Computed values

crystal & space group & theory & result \\
\hline
tetragonal magnesium hafnium nitride (MgHfN2) & No. 141 & DFT-r2SCAN & mean Bader effective charge QB of Mg 1.72 e; mean Bader effective charge QB of Hf 2.40 e; mean Bader effective charge QB of N -2.06 e \\
triclinic C22H46N6S2 & No. 2 & r2SCAN+rVV10 & mean Bader effective charge QB of C 0.25 e; mean Bader effective charge QB of H 0.05 e; mean Bader effective charge QB of N -1.23 e; mean Bader effective charge QB of S -0.16 e \\
triclinic SrPtH2Cl8 & No. 2 & r2SCAN+rVV10 & mean Bader effective charge QB of Sr 1.65 e; mean Bader effective charge QB of Pt 1.08 e; mean Bader effective charge QB of H 0.40 e; mean Bader effective charge QB of Cl -0.44 e \\
orthorhombic palladium platinum antimonide (Pd8PtSb2) & No. 71 & DFT-r2SCAN & mean Bader effective charge QB of Pd -0.13 e; mean Bader effective charge QB of Pt -0.31 e; mean Bader effective charge QB of Sb 0.69 e \\
hexagonal scandium chromium silicide (ScCr6Si6) & No. 191 & DFT-r2SCAN & mean Bader effective charge QB of Sc 1.57 e; mean Bader effective charge QB of Cr 0.30 e; mean Bader effective charge QB of Si -0.56 e \\
Ta5Nb2W & Pbam & DFT-r2SCAN & mean Bader effective charge QB of Ta 0.15 e; mean Bader effective charge QB of Nb 0.14 e; mean Bader effective charge QB of W -1.05 e \\
monoclinic cesium zinc vanadium oxide (Cs2Zn4V4O15) & No. 15 & DFT-r2SCAN & mean Bader effective charge QB of Cs 0.91 e; mean Bader effective charge QB of Zn 1.39 e; mean Bader effective charge QB of V 2.26 e; mean Bader effective charge QB of O -1.10 e \\
monoclinic barium platinum vanadium oxide (BaPtV2O8) & No. 12 & DFT-r2SCAN & mean Bader effective charge QB of Ba 1.71 e; mean Bader effective charge QB of Pt 1.82 e; mean Bader effective charge QB of V 2.24 e; mean Bader effective charge QB of O -1.00 e \\
tetragonal francium silver copper fluoride (Fr2AgCuF6) & No. 139 & DFT-r2SCAN & mean Bader effective charge QB of Fr 0.95 e; mean Bader effective charge QB of Ag 0.91 e; mean Bader effective charge QB of Cu 1.66 e; mean Bader effective charge QB of F -0.74 e \\
Mg2NiSn2 & C2/m & DFT-r2SCAN & mean Bader effective charge QB of Mg 1.55 e; mean Bader effective charge QB of Ni -1.22 e; mean Bader effective charge QB of Sn -0.94 e \\
trigonal actinium chromium osmium oxide (AcCrOsO6) & No. 149 & r2SCAN+U & mean Bader effective charge QB of Cr 1.91 e; mean Bader effective charge QB of Ac 2.42 e; mean Bader effective charge QB of Os 2.52 e; mean Bader effective charge QB of O -1.14 e \\
ZrZnSb2 & Amm2 & DFT-r2SCAN & mean Bader effective charge QB of Zr 1.45 e; mean Bader effective charge QB of Zn -0.01 e; mean Bader effective charge QB of Sb -0.72 e \\
orthorhombic cesium yttrium cadmium sulfide (CsYCdS3) & No. 63 & r2SCAN+rVV10 & mean Bader effective charge QB of Cs 0.83 e; mean Bader effective charge QB of Y 2.04 e; mean Bader effective charge QB of Cd 0.77 e; mean Bader effective charge QB of S -1.21 e \\
tetragonal lanthanum cobalt rhodium nitride (La2CoRhN) & No. 123 & DFT-r2SCAN & mean Bader effective charge QB of La 1.48 e; mean Bader effective charge QB of Co 0.11 e; mean Bader effective charge QB of Rh -1.47 e; mean Bader effective charge QB of N -1.60 e \\
monoclinic C10H10Br4MnN2 & No. 15 & r2SCAN+rVV10 & mean Bader effective charge QB of N -1.36 e; mean Bader effective charge QB of H 0.22 e; mean Bader effective charge QB of Mn 1.34 e; mean Bader effective charge QB of C 0.20 e; mean Bader effective charge QB of Br -0.72 e \\
monoclinic C14H8N2 & No. 14 & r2SCAN+rVV10 & mean Bader effective charge QB of C 0.14 e; mean Bader effective charge QB of H 0.08 e; mean Bader effective charge QB of N -1.29 e \\